First-principles data

- Ca2O16Zr7 (R-3, no. 148): r2SCAN unit-cell volume (hexagonal axes) 930.8 Å³, number of atoms in the cell 75
- rock-salt RbBr (Fm-3m): PBEsol unit-cell volume (Z = 4) 321.1 Å³
- Mg5Sn2Sr (Immm, no. 71): r2SCAN conventional cell volume (16 atoms) 424.2 Å³
- Au5Mo (P2/m, no. 10): r2SCAN volume of the unit cell (6 atoms) 105.6 Å³
- C15 Laves phase CeIr2: rev-vdW-DF2 volume of the unit cell 436.3 Å³, number of formula units Z 8
- Al2GaNi2 (P-3m1, no. 164): r2SCAN cell volume (5 atoms) 67.75 Å³
- SiZr2GeO8 (Pmm2): SevenNet-l3i5+D3(BJ) (machine-learned potential) conventional cell volume (12 atoms) 126.4 Å³, volume per atom 10.54 Å³
- Fe2Co3Ga (P-3m1): r2SCAN conventional cell volume 136.8 Å³, number of formula units Z 2
- MgBeSe2 (Pna21): r2SCAN cell volume V (16 atoms) 342.1 Å³
- CsNaSe (P213, no. 198): PBE cell volume (12 atoms) 472.9 Å³
- MoNbTe8W2 (P3m1, no. 156): optB86b-vdW volume of the conventional unit cell 308.4 Å³, number of atoms in the cell 12
- As7Mn12Sr2 (P-6, no. 174): r2SCAN conventional cell volume (21 atoms) 366.9 Å³, volume per atom 17.47 Å³